{"compound": "Ga3Co4Fe", "space_group": "P4/mmm, #123", "system": "neutral missing Ga atom (v_{Ga}), 1b site (0, 0, 0.5), under Ga-rich conditions", "method": "r²SCAN", "remark": "ends as Co on Ga's site beside a vacancy of Co", "unrelaxed defect formation energy [eV]": 2.55, "total moment difference (final − initial) [μB]": 2.7}
{"compound": "MoSmO4Cl", "space_group": "C2/m, #12", "system": "neutral missing O atom (v_{O}), 4i site at (0.46, 0, 0.21), O-rich conditions", "method": "r²SCAN", "unrelaxed defect formation energy [eV]": 5.57, "net magnetic moment change without the 4f contribution [μB]": 0.0}
{"compound": "Fe3Y4B6", "space_group": "C2/m, #12", "system": "neutral missing Y atom (v_{Y}), 4i site at (0.44, 0, 0.23), Y-rich conditions", "method": "r²SCAN", "unrelaxed defect formation energy [eV]": 3.05, "total moment difference (final − initial) [μB]": 0.1}
{"compound": "Ti3Zn3N", "space_group": "Fd-3m", "system": "neutral Zn vacancy, site 16c at 0 0 0, Zn-rich", "method": "r²SCAN", "unrelaxed defect formation energy [eV]": 1.83, "total moment difference (final − initial) [μB]": 2.8}
{"compound": "AlTaO4", "space_group": "Pbcn", "system": "neutral Ta vacancy, Ta-rich", "method": "r²SCAN", "unrelaxed defect formation energy [eV]": 19.72, "total moment difference (final − initial) [μB]": 1}
{"compound": "Co7W", "space_group": "P-6m2, #187", "system": "neutral missing Co atom (v_{Co}), Wyckoff position 3k (0.83, 0.17, 0.5), Co-rich limit", "method": "r²SCAN", "unrelaxed defect formation energy [eV]": 1.94, "total moment difference (final − initial) [μB]": 0.2}
{"compound": "silver carbonate", "space_group": "P21/m, #11", "system": "neutral missing O atom (v_{O}), oxygen-rich environment, lattice site 4f at (x, y, z) = (0.29, 0.63, 0.41)", "method": "r²SCAN", "unrelaxed defect formation energy [eV]": 4.15, "total moment difference (final − initial) [μB]": 0.0}